LaS2Te2Tl2Y (P2/m) by GGA-PBEsol (remark: doubtful: the cell and its end members may not have kept one structure) → alloy formation enthalpy from the P2/m parent compounds LaYTl2S4 and LaYTl2Te4 78.81 meV/atom